{"compound": "Al4IrGe(001) surface", "space_group": "I41/amd", "system": "a half layer of IrGe termination above 4 Al", "method": "r2SCAN meta-GGA", "surface energy [J m-2]": 1.74}
{"compound": "V2C(0001) surface", "space_group": "P-3m1", "system": "V termination above C", "method": "r2SCAN meta-GGA", "surface energy [J m-2]": 2.96}
{"compound": "Nb4HfN5(100) surface", "space_group": "I4/m", "system": "7.0 Å film", "method": "DFT (PBEsol)", "surface energy [J m-2]": 2.00}
{"compound": "Al4Hf2C5(01-15) surface", "space_group": "R-3m", "system": "Al termination above 2 C", "method": "r2SCAN meta-GGA", "surface energy [J m-2]": 1.75}
{"compound": "In2ScY2(100) surface", "space_group": "P4/mbm", "system": "3.9 Å film", "method": "PET-MAD-S 1.6 (machine-learned potential)", "surface energy [J m-2]": 1.41}
{"compound": "WO2(102) surface", "space_group": "Pnma", "method": "r2SCAN meta-GGA", "surface energy [J m-2]": 0.70}
{"compound": "NbHf3C2Si2(11-20) surface", "space_group": "P3m1", "system": "4.8 Å film", "method": "HSE06 hybrid DFT", "remark": "doubtful: it includes the strain energy of another functional's geometry", "surface energy [J m-2]": 2.39}
{"compound": "Nb8BaO14(010) surface", "space_group": "Pbam", "system": "O termination above a half layer of O and 2 Nb", "method": "r2SCAN meta-GGA", "surface energy [J m-2]": 1.50}
{"compound": "RuNiSbO6(011) surface", "space_group": "Cmmm", "method": "r2SCAN+U", "surface energy [J m-2]": 1.28}
{"compound": "Hf6N5", "space_group": "C2/m", "system": "(131) surface", "method": "r2SCAN meta-GGA", "surface energy [J m-2]": 1.63}
{"compound": "Rh5Cr(10-10) surface", "space_group": "P-62m", "system": "8.0 Å film", "method": "DFT (PBEsol)", "surface energy [J m-2]": 3.10}
{"compound": "InSc2P(10-10) surface", "space_group": "P63/mmc", "method": "r2SCAN meta-GGA", "surface energy [J m-2]": 0.85}